## Pb(001) on TiO2-terminated SrTiO3(001)
r²SCAN+rVV10 results
remark: this method failed a lab check: a work of adhesion's change between two substrates
W_sep: 0.49 J m⁻²
effective work of adhesion min(W_sep, 2γ_metal): 0.49 J m⁻²
contact angle (CA): 87 deg

## ZrNiRhPt [Pmmm]
r²SCAN with spin–orbit coupling results
Zr orbital moment for magnetization along the c axis: -0.002 μB
Pt orbital moment for magnetization along the c axis: 0.032 μB
orbital moment μ_L of Zr for spins parallel to the a axis: -0.002 μB
orbital moment μ_L of Ni for spins parallel to the a axis: 0.026 μB

## AgAu2Sn2 [Immm]
r2SCAN results
number of 5p electrons per tin atom in filled states: 2.6
occupied Sn 5p band centre relative to E_F: -3.40 eV

## Y2MnRu3 [P63/mmc]
r2SCAN results
Y 4d partial density of states at the Fermi level per eV per Y atom: 0.48
Mn 3d partial density of states at the Fermi level per eV per Mn atom: 0.49
Ru 4d partial density of states at the Fermi level per eV per Ru atom: 0.87

## CrSnF5 [Immm]
r²SCAN with spin–orbit coupling results
m_orb(Cr) for M ∥ b: -0.028 μB

## BaPd2Au [R-3m]
PET-OMAD-S (machine-learned potential) results
bulk modulus B_0: 55 GPa

## Th2ZrO6 [P-3m1]
PBEsol results
density ρ: 9.112 g cm⁻³
mean NN distance: 2.274 Å
cell length a: 3.856 Å
unit-cell parameter c: 9.216 Å
mean Th-site bond distance (CN = 8): 2.385 Å

## ordered In0.2Al0.8P0.2Sb0.8 [R3m], same cell size and shape as GaAl4PSb4
r2SCAN results
lowest zone-center optical phonon frequency (negative if imaginary): 30.07 cm-1

## BaRhO6Cl [P312]
PBEsol results
remark: doubtful: two programs disagree under PBEsol
V/N: 14 A^3/atom

## ordered Li2Sn0.5Si0.5O3 [C2]
r2SCAN results
distance to the convex hull: 69 meV/atom
E_coh: 4.94 eV atom⁻¹
density ρ: 4.26 g cm⁻³
energy of formation including the spin-orbit interaction: -2.327 eV atom⁻¹

## ordered Ga0.75Al0.25Sb0.75As0.25 [Pm]
HSE06 results
computed E_g: 0.3 eV

## NbSe2Cl2 [P-1]
HSE06 with spin–orbit coupling results
intrinsic carrier concentration at 900 K: 5.6e+15 per cm³